Task: estimate the PET-MAD, harmonic, on a structure that the potential relaxed and DFT didn't result for KPb<sub>2</sub>F<sub>5</sub> (P2<sub>1</sub>/c) (element: F).
Answer: MLIP-predicted lowest ω<sub>opt</sub>(Γ) (< 0 if imaginary) 19 cm^-1, MLIP highest zone-center phonon frequency without the non-analytical correction 333 cm^-1, phonon ω<sub>min</sub> over cell-doubling q (ML potential, < 0 if imaginary) 23 cm^-1, most negative phonon frequency (MLIP, 0 if no imaginary modes) 0 cm^-1, MLIP maximum phonon frequency 357 cm^-1 and MLIP-predicted mean phonon wavenumber 150 cm^-1

Task: estimate the a learned potential, harmonic, on a structure that the potential relaxed and DFT didn't result for ZnN<sub>2</sub>H<sub>4</sub>Te (P2<sub>1</sub>) (element: N).
Answer: MLIP-predicted lowest ω<sub>opt</sub>(Γ) (< 0 if imaginary) 42 cm^-1, MLIP highest zone-center phonon frequency without the non-analytical correction 3468 cm^-1, phonon ω<sub>min</sub> over cell-doubling q (ML potential, < 0 if imaginary) 1 cm^-1 and MLIP maximum phonon frequency 3472 cm^-1